Q: What does DFT (PBEsol) give for MoSi2Zr (P2_1/m)?
A: The density of states within about 0.2 eV of the Fermi energy is 0.462 states/eV per atom, the VRH shear modulus G is 96.32 GPa, the isotropic Young's modulus in the Voigt–Reuss–Hill (VRH) scheme is 245.2 GPa, the Poisson's ratio (Voigt–Reuss–Hill average) is 0.273, the isotropic aggregate VP is 6.892 km/s and the aggregate shear-wave velocity VS is 3.853 km/s.

Q: What does DFT (r2SCAN) give for RbGeO (I4/mmm) (at 3 GPa)?
A: The lattice parameter a is 3.821 Å, the c lattice constant is 19.32 Å, the density is 4.100 g cm⁻³, the average distance from each atom to its closest neighbor is 2.094 Å, the minimum first-shell distance around Ge is 1.765 Å and the longest Ge–X distance (X = first-shell neighbor) is 1.765 Å.

Task: estimate the DD-RSH-CAM result for a N vacancy defect in β-trisilicon tetranitride (2c site (1/3, 2/3, 0.25)) (remark: further charges may be stable).
Answer: E_ZPL (hole capture, initial charge 0) 3.59 eV, Franck-Condon shift dFC for capture of a hole by a center of charge 0 1.11 eV, mean energy of the phonons coupled to hole capture by a centre of charge 0 78 meV, lower limit of the Huang-Rhys parameter for hole capture at q = 0 14.3, classical barrier ΔEb for non-radiative hole capture in the 0 charge state 1.37 eV and free-to-bound emission peak (radiative hole capture, initial q = 0) 2.47 eV

Q: What does PBEsol+DMFT at 600 K with a fixed double counting give for Co3Mo4Ti (R-3m) (double counting: fixed, kelvin: 600)?
A: The magnetic-ion character at the poorer band edge in DMFT, set to 0 if gapless or if a wide band determines the gap is 0.00 %.

Q: What does DFT (r2SCAN) give for F8RaSr3 (Pm-3m)?
A: The G-modulus is 30.8 GPa, the Young's modulus of elasticity is 80.2 GPa, the lateral contraction ratio ν is 0.30, the density is 5.06 g cm⁻³, the bulk modulus is 68.0 GPa and the universal anisotropy factor AU is 0.02.

Q: What does r2SCAN+rVV10 give for Br6CsPuSr (P-31c)?
A: The distance to the convex hull is 65 meV atom⁻¹, the atomization energy per atom is 3.80 eV/atom, the density is 4.12 g cm⁻³ and the E_form (SOC) is -2.080 eV/atom.

Q: What does vdW-DF3-opt2 give for Heusler Pd2ZrAl (Fm-3m)?
A: The formation enthalpy is -0.82 eV/atom.

Q: What does DFT (r2SCAN) give for ErInPd (P-62m)?
A: The lightness in the CIE L*a*b* color space is 75, the b* is -2 and the C* is 2.

Task: estimate the r2SCAN+rVV10 result for a-Y0.66Zr0.18Si0.09Hf0.07O1.67 (remark: a learned potential made the glass).
Answer: ⟨Z*⟩ of Hf 4.69 e, ⟨Z*⟩ of O -2.38 e, ⟨Z*⟩ of Si 3.26 e, ⟨Z*⟩ of Y 3.75 e and ⟨Z*⟩ of Zr 4.80 e

Task: estimate the DFT (r2SCAN) result for Hg2Ta2F11 (C2/c).
Answer: average net Bader charge per Hg atom 0.48 e, average net Bader charge per Ta atom 3.28 e and average net Bader charge per F atom -0.68 e

Task: estimate the r2SCAN+rVV10 result for a-Al0.75Hf0.1Zr0.1La0.05O1.6 (remark: a learned potential made the glass).
Answer: glass-limit thermal conductivity at 300 K from Cahill's formula 1.2 W/mK, κ_min (Cahill-Pohl, high-T limit) 1.5 W/mK, longitudinal acoustic (LA) sound velocity vLA 6.59 km/s and shear-wave velocity VS 3.51 km/s

Q: What does r2SCAN+rVV10 give for CoI12Tb7 (R-3) (at T = 300 K)?
A: The κph is 0.68 W/mK, the κL (isotopically pure) is 0.68 W/mK, the lattice thermal conductivity of a polycrystal with 100 nm grains is 0.50 W/mK, the thermal diffusivity of the lattice is 0.62 mm²/s, the ρc_v is 1.11 MJ/(m³ K) and the anharmonic linewidth/frequency (heat-capacity-weighted, %) is 2.1.